Calculated properties

orthorhombic NS₃Sm₃ in Pnma, #62, point defect Feᵢ / the study of a defect in HSE06 (with r²SCAN's lattice and size correction) (remark: 4f levels left out) / defect's deepest level by HSE06, from the nearer band edge: 0.76 eV